Simulation summary

Compound & Symmetry & Method & Result \\
\hline
Nd3Cu2Hf(PO4)(SO4)3(TeO3)4 & P1 & r2SCAN+U & bulk modulus B 52 GPa \\
Rb2U3O8(TeO3)2 & P-1 & DFT-HSE06 & electronic contribution to the dielectric constant 3.29; RI 1.81; optical anisotropy Δn 0.242; sub-bandgap reflectance 0.084; optical polarizability 39.3 Å³ per formula unit \\